Computed values

- Pd2 Pt1 in I4/mmm, #139: r²SCAN + SOC theoretical maximum energy product 13 kJ/m³, spin magnetization 0.26 T
- ZrMo2O8 in C2/c: DFT (r2SCAN) maximum phonon frequency 1030 cm^-1, average phonon frequency 404 cm^-1, first-moment Debye temperature 774 K, largest phonon band gap 52 cm^-1, zero-point energy correction 75.1 meV/atom, specific isochoric heat capacity c$_v$ at T = 298 K 0.483 J/g·K